Calculated properties

[GGA-PBE] orthorhombic Nb₂SbO₇F (Amm2): unit cell volume = 274.2 Å³, number of atoms in the cell = 22, volume per atom = 12.46 Å³
[LDA] h-MgO (P6₃/mmc): unit cell volume (Z = 2) = 42.78 Å³
[r²SCAN+rVV10] monoclinic Y₂MgZrS₆ (P2₁/c): unit cell volume = 420.2 Å³, number of atoms in the cell = 20
[LDA] trigonal Sc₃Sb₂S (P-3m1): unit cell volume (6 atoms) = 126.4 Å³
[HISS] monoclinic ordered TaMo₀.₅W₀.₅SiC₃ (Cm): unit cell volume = 291.0 Å³, number of atoms in the cell = 24
[r²SCAN] tetragonal GdURu₂ (P4/mmm): unit cell volume (4 atoms) = 79.20 Å³
[PET-OMat-S (machine-learned potential)] tetragonal CuHf₂Sb₃ (P-4m2): unit cell volume = 131.3 Å³, number of formula units Z = 1, volume per atom = 21.88 Å³
[r²SCAN] orthorhombic ordered Ta₀.₂Nb₀.₈C (Immm): unit cell volume (20 atoms) = 224.4 Å³